DFT results

formula & symmetry & method & result \\
\hline
wurtzite aluminium arsenide & - & PET-OMat-S (machine-learned potential) & unit-cell volume 94.23 Å³; number of atoms in the cell 4 \\
VGe$_3$O$_8$ & Immm & GGA-PBEsol & cell volume V 228.3 Å³; number of atoms in the cell 24 \\
Th$_3$SmN$_4$ & Pm-3m & r²SCAN & cell volume V 135.8 Å³; number of atoms in the cell 8 \\
Hg$_2$KF$_6$ & R32 & r²SCAN & volume of the conventional unit cell (hexagonal axes, Z = 3) 494.6 Å³; volume per atom 18.32 Å³ \\